## cobalt(III) selenide in R3̄c
r2SCAN results
colour CIELAB (L*): 77
colour CIELAB (a*): 2
colour CIELAB (b*): 1
colour CIELAB (C*): 2

## Ta₂Mn₃Al in P6₃/mmc
r2SCAN results
colour CIELAB (L*): 80
colour CIELAB (a*): 2
colour CIELAB (b*): 3
colour CIELAB (C*): 3

## Ta₂AuZn in P4mm
r2SCAN results
colour CIELAB (L*): 80
colour CIELAB (a*): 2
colour CIELAB (b*): 5
colour CIELAB (C*): 5

## Zn₂Ga₆Sn in P4/mmm
r2SCAN results
colour CIELAB (L*): 96
colour CIELAB (a*): 0.00
colour CIELAB (b*): 0.00
colour CIELAB (C*): 0.00

## Mn₅SiP₂ in Immm
r2SCAN results
colour CIELAB (L*): 76
colour CIELAB (a*): 2
colour CIELAB (b*): 3
colour CIELAB (C*): 4

## YAgAl in Pnma
r2SCAN results
colour CIELAB (L*): 76
colour CIELAB (a*): 1
colour CIELAB (b*): 6
colour CIELAB (C*): 6

## Pd₆AuIn₅ in Immm
r2SCAN results
colour CIELAB (L*): 72
colour CIELAB (a*): 17
colour CIELAB (b*): 6
colour CIELAB (C*): 18

## WMnRuGa in F4̄3m
r2SCAN results
colour CIELAB (L*): 84
colour CIELAB (a*): -4
colour CIELAB (b*): 3
colour CIELAB (C*): 5

## NdPd₂Ge in Pnma
r2SCAN results
colour CIELAB (L*): 78
colour CIELAB (a*): -1
colour CIELAB (b*): 8
colour CIELAB (C*): 8

## Sc₂PdCuGa₄ in Amm2
r2SCAN results
colour CIELAB (L*): 79
colour CIELAB (a*): 1
colour CIELAB (b*): 4
colour CIELAB (C*): 4

## La₂Rh₂O₇ in Fd3̄m
r2SCAN results
colour CIELAB (L*): 58
colour CIELAB (a*): -4
colour CIELAB (b*): -8
colour CIELAB (C*): 9

## ordered Sr₀.₇₅Ca₀.₂₅Zn in P4/mmm
r2SCAN results
colour CIELAB (L*): 82
colour CIELAB (a*): -2
colour CIELAB (b*): 1
colour CIELAB (C*): 2